1. orthorhombic CoCu3 in Cmmm, no. 65: SevenNet-0 (machine-learned potential) unit-cell volume 93.01 Å³, number of formula units Z 2
2. monoclinic Co2P2SSe in P21, no. 4: PBEsol+U unit-cell volume 161.8 Å³, number of formula units Z 2
3. hexagonal AgCu2Sn in P-6m2, no. 187: LDA unit-cell volume (4 atoms) 67.74 Å³, volume per atom 16.93 Å³
4. monoclinic Br2CuH4O2 in C2/m, no. 12: PBEsol (remark: not the ground state) unit-cell volume (18 atoms) 272.3 Å³
5. orthorhombic AsMn2Ti in Cmcm, no. 63: r²SCAN unit-cell volume (Z = 4) 227.5 Å³
6. InAlN2 in I-42d: r²SCAN unit-cell volume 203.6 Å³, number of formula units Z 4, volume per atom 12.73 Å³
7. orthorhombic CsKSe4U in Cmcm, no. 63: r²SCAN+rVV10 unit-cell volume 996.5 Å³, number of atoms in the cell 28, volume per atom 35.59 Å³
8. triclinic Be6Cd27S35Tl2 in P1, no. 1: r²SCANh unit-cell volume 1624 Å³, number of atoms in the cell 70, volume per atom 23.20 Å³
9. rhombohedral NaPt2Se3 in R-3m, no. 166: r²SCAN unit-cell volume (hexagonal axes) 833.1 Å³, number of atoms in the cell 36, volume per atom 23.14 Å³
10. hexagonal O3PbRe in P63mc, no. 186: vdW-DF-C09 unit-cell volume (Z = 2) 147.4 Å³, volume per atom 14.74 Å³
11. LiBaScSb2 in I-4m2: r²SCAN unit-cell volume 304.2 Å³, number of atoms in the cell 10
12. orthorhombic GaO in Imm2, no. 44: r²SCAN unit-cell volume (8 atoms) 122.3 Å³
13. Hf3SnO8 in P2: HSE06 unit-cell volume (Z = 1) 145.9 Å³
14. CuAl in R-3m: LDA unit-cell volume (hexagonal axes, Z = 3) 77.67 Å³
15. cubic GeMg4O8Sn in F-43m, no. 216: HSE06 unit-cell volume 596.3 Å³, number of formula units Z 4
16. AlCHf2 MAX phase in P63/mmc, no. 194: TM unit-cell volume 130.2 Å³, number of atoms in the cell 8